Simulation summary

Q: What does DFT (r2SCAN) give for LaMg₂Al₁₀ [No. 69]?
A: The resistivity times mean free path along worst axis is 12.9 ×10⁻¹⁶ Ω m².

Task: estimate the DFT (r2SCAN) result for Sr₄CaSi₃ [No. 140].
Answer: elastic constant (C11) 69.2 GPa, elastic constant (C12) 22.1 GPa, elastic constant (C13) 22.2 GPa, elastic constant (C33) 55.5 GPa, elastic constant (C44) 26.3 GPa and elastic constant (C66) 38.3 GPa

Q: What does DFT (r2SCAN) give for La₂Rh₂Cd [No. 127]?
A: The unscreened plasma energy of free electrons is 2.69 eV, the least unscreened plasma energy over polarisations is 2.49 eV, the lowest plasmon is 11.16 eV, the plasmonic quality −ε1/ε2 at 633 nm is 0.11, the sunlight absorbed by an opaque piece is 41 % and the daylight through a 10 nm film is 21 %.

Q: What does DFT (r2SCAN) give for CoFe₂Se₄ [No. 12]?
A: The states at the Fermi level is 0.33 per eV per atom.

Task: estimate the DFT (r2SCAN) result for a-IGTO (In:Sn:Ga = 53:33:14) (remark: a learned potential made the glass).
Answer: static dielectric constant 15.792

Q: What does r²SCAN+rVV10 give for ScSbTe [No. 139]?
A: The plasma frequency is 3.40 eV, the rms Fermi velocity is 9.61 ×10⁵ m/s, the resistivity times mean free path is 48.0 ×10⁻¹⁶ Ω m², the lowest plasma frequency is 0.70 eV, the highest plasma frequency is 4.13 eV and the resistivity times mean free path along best axis is 33.2 ×10⁻¹⁶ Ω m².

Q: What does DFT (r2SCAN) give for alpha-iron tetraphosphide?
A: The elastic constant (C44) is 151 GPa, the elastic constant (C55) is 142 GPa, the elastic constant (C66) is 145 GPa, the elastic constant (C15) is -1.9 GPa, the elastic constant (C25) is 13.1 GPa and the elastic constant (C35) is -7.9 GPa.

Task: estimate the DFT (r2SCAN) result for KLaSiO₄ [No. 62].
Answer: energy above hull 0.0 meV/atom, cohesive energy 6.17 eV/atom and density 4.61 g/cm³

Q: What does DFT-PBEsol give for Cs₂PtCl₂Br₂ [No. 25]?
A: The shear modulus (Hill average) is 6.18 GPa, the Young's modulus (Hill average) is 15.48 GPa, the Poisson's ratio (Hill average) is 0.253, the longitudinal speed of sound in a polycrystal is 2.081 km/s and the transverse speed of sound in a polycrystal is 1.197 km/s.

Task: estimate the DFT (r2SCAN) result for MnAl₂ [No. 123].
Answer: net magnetic moment 0.62 μB/atom

Task: estimate the r²SCAN0 result for thiourea [No. 26] (at p = 1 GPa).
Answer: computed band gap 5.45 eV

Task: estimate the r²SCAN+U result for KTlUCl₆ [No. 163].
Answer: hole mass (in the ab plane) 14 m_e and hole mass (along c) 13 m_e

Q: What does DFT (r2SCAN) give for MgTiRh [No. 129]?
A: The bulk modulus is 99 GPa.

Task: estimate the DFT (r2SCAN) result for LiSr₂Co₂N₃ [No. 15].
Answer: energy above hull 0.0 meV/atom, cohesive energy 4.20 eV/atom and density 4.81 g/cm³

Q: What does DFT (r2SCAN) give for VCrNiIr [No. 47]?
A: The mean interband ε2 from 800 to 2500 nm is 40.

Task: estimate the DFT (r2SCAN) result for Ni2PtZn4 [I4/mmm].
Answer: colour CIELAB (L*) 83, colour CIELAB (a*) 1, colour CIELAB (b*) 14 and colour CIELAB (C*) 14

Q: What does DFT (r2SCAN) give for YCo₂Al₂ [No. 139]?
A: The volume is 15.8 Å³/atom.

Task: estimate the DFT (r2SCAN) result for the (100) surface of Er2O2Te [C2/c] (remark: may be polar).
Answer: surface energy 1.70 J/m2

Q: What does DFT (r2SCAN) give for Y2GeSi [Pmc21]?
A: The permittivity at 633 nm (ε1) is 8.3 and the permittivity at 633 nm (ε2) is 13.

Q: What does DFT (r2SCAN) give for Ca3Ag2In4 [C2/m]?
A: The states at the Fermi level is 0.38 per eV per atom.

Q: What does DFT (r2SCAN) give for Fe₈Co [No. 139]?
A: The field gradient Vzz (Co) is 1.00 ×10²¹ V/m², the field gradient's asymmetry (Co) is 0.00, the quadrupole coupling size (Co) is 10.2 MHz and the highest NQR line (Co) is 2.19 MHz.

Task: estimate the vdW-DF3-opt2 result for TiNb₂Mo₃(010) surface [No. 38] (film thickness 11.4 Å).
Answer: density of states within about 0.2 eV of the Fermi level 1.105 states/eV per atom

Task: estimate the DFT-PBEsol result for Na₂YScTe₄ [No. 10] (remark: doubtful).
Answer: static dielectric constant 17.9

Task: estimate the DFT (r2SCAN) result for Ba2ScTeO6 [Fm-3m].
Answer: field gradient Vzz (Ba) 0.00 ×10²¹ V/m², field gradient Vzz (Sc) 0.00 ×10²¹ V/m², field gradient Vzz (Te) 0.00 ×10²¹ V/m², field gradient Vzz (O) 8.30 ×10²¹ V/m², field gradient's asymmetry (O) 0.00 and quadrupole coupling size (O) 5.14 MHz